crystal & space group & method & remark & result \\
\hline
CdMg₂GeO₄ & Cm & GGA-PBEsol & - & unit cell volume (Z = 2) 202.0 Å³; volume per atom 12.63 Å³ \\
LiW2O4I2Br3 & P-1 & r2SCAN+rVV10 & - & unit cell volume (48 atoms) 1119 Å³ \\
C₁₄H₈Se₂ & P2₁/c & rVV10 & - & unit cell volume (Z = 2) 550.0 Å³ \\
FeSc₂Se₄ & Fd3̄m & PET-OMat-S (machine-learned potential) & - & volume of the conventional unit cell (56 atoms) 1343 Å³ \\
Si₂GeSn & P2/m & GFN1-xTB (tight binding) & - & cell volume V 196.9 Å³; number of atoms in the cell 8 \\
MgSiF6 & P312 & r²SCAN & - & conventional cell volume (Z = 1) 81.92 Å³; volume per atom 10.24 Å³ \\
WTi & Pmm2 & GGA-PBEsol & - & volume of the unit cell (Z = 4) 127.7 Å³ \\
In4AlAs4Sb & R3m & PET-OMat-S (machine-learned potential) & - & conventional cell volume (hexagonal axes) 889.8 Å³; number of formula units Z 3 \\
Nb₂KRbN₄ & Pbca & r²SCAN & - & cell volume V 1193 Å³; number of formula units Z 8; volume per atom 18.64 Å³ \\
V₃WSi₂Ge₂ & Pm & SevenNet-0 (machine-learned potential) & doubtful: it relaxed to a cell whose proportions differ from the given one's by over 8% & unit cell volume (Z = 1) 117.1 Å³ \\
SnWS₄ & P6̄m2 & optB88-vdW & - & cell volume V 123.7 Å³; number of atoms in the cell 6; volume per atom 20.62 Å³ \\
SrBe2P2 & P-3m1 & GGA-PBEsol & - & conventional cell volume 84.63 Å³; number of atoms in the cell 5 \\